First-principles data

| Crystal | Space group | Method | Remark | Result |
|---|---|---|---|---|
| Ge2SeTe | Pmn21 | DFT-LDA | - | cell volume 188.5 Å³; number of formula units Z 2 |
| TaCo2Ni | Ama2 | r²SCAN | - | cell volume 191.7 Å³; number of atoms in the cell 16 |
| Fe3Ni4V2 | C2/m | SevenNet-l3i5 (machine-learned potential) | - | cell volume (Z = 2) 207.3 Å³ |
| LaRuCoB2 | I-4m2 | r2SCAN+rVV10 | - | cell volume 144.7 Å³; number of formula units Z 2 |
| Al2HfO6Sr | Imm2 | r²SCAN | - | cell volume 205.8 Å³; number of formula units Z 2 |
| Ca2O3V | P-3m1 | r²SCAN | - | cell volume (6 atoms) 73.14 Å³ |
| Al2LaLuO6 | Imm2 | GGA-PBEsol | - | cell volume 209.6 Å³; number of formula units Z 2 |
| C2Li3N3O | P3m1 | r²SCAN | - | cell volume (9 atoms) 102.4 Å³; volume per atom 11.38 Å³ |
| Rb2AgZrOF5 | I4mm | optPBE-vdW | - | cell volume (Z = 2) 375.1 Å³ |
| InSc5 | Cm | r²SCAN | - | cell volume (12 atoms) 288.4 Å³ |
| AuCaGa | Pnma | GGA-PBEsol | - | cell volume 248.5 Å³; number of formula units Z 4 |
| HgMgTe2 | Amm2 | GGA-PBEsol | - | cell volume 532.0 Å³; number of formula units Z 4 |
| AuW3 | Fm-3m | r²SCAN | - | cell volume (16 atoms) 261.7 Å³; volume per atom 16.36 Å³ |
| ordered Mg0.75Hg0.25Te0.75Se0.25 | R3m | HSE | - | cell volume (hexagonal axes, 24 atoms) 772.3 Å³ |
| MoO6Sc2 | I-42m | rMS-RPBEl | - | cell volume (Z = 2) 227.0 Å³ |
| O3Sr | Aea2 | r2SCANh | - | cell volume 226.6 Å³; number of atoms in the cell 16 |
| NbRu5TaTi3 | Pm | MACE-MPA-0 (machine-learned potential) | - | cell volume 150.9 Å³; number of formula units Z 1; volume per atom 15.09 Å³ |
| AsIrO5 | C2/m | r2SCAN+rVV10 | - | cell volume 367.1 Å³; number of formula units Z 4; volume per atom 13.11 Å³ |
| AlInN3Y | Amm2 | GGA-PBEsol | - | cell volume 295.5 Å³; number of formula units Z 4; volume per atom 12.31 Å³ |
| WZrS3Se | P3m1 | DFT-LDA | - | cell volume (Z = 1) 117.2 Å³ |
| BiCl6MgRb | P312 | r2SCAN+rVV10 | - | cell volume 280.7 Å³; number of formula units Z 1 |
| As2Ca2Pd3 | C2/m | r²SCAN | - | cell volume (14 atoms) 268.7 Å³ |
| LaHgSbO | P4/nmm | SCAN+rVV10 | - | cell volume 181.1 Å³; number of atoms in the cell 8 |
| GePbS6Si | P2 | GGA-PBE | doubtful | cell volume (Z = 1) 293.4 Å³ |
| Na4O8SSe | F222 | MACE-MPA-0 (machine-learned potential) | - | cell volume 786.3 Å³; number of formula units Z 4; volume per atom 14.04 Å³ |
| CaCl2I4RbV | C2 | GGA-PBEsol | - | cell volume 683.4 Å³; number of atoms in the cell 18 |
| Sr2La4Al5OsO18 | P-3 | HSE | - | cell volume 331.2 Å³; number of atoms in the cell 30 |
| manganese dioxide | P42nm | GGA-PBE | - | cell volume 56.54 Å³; number of formula units Z 2; volume per atom 9.423 Å³ |
| HoO6Rb3Tm2 | C2/m | r²SCAN | - | cell volume (Z = 2) 396.0 Å³ |
| Pb2TiSnO6 | P4mm | PBEsol+U | - | cell volume 133.1 Å³; number of atoms in the cell 10 |
| MgIn2GeN4 | I-42m | r²SCAN | - | cell volume 217.6 Å³; number of formula units Z 2 |
| cubic Na3Sb | Fm-3m | r²SCAN | - | cell volume 412.0 Å³; number of atoms in the cell 16 |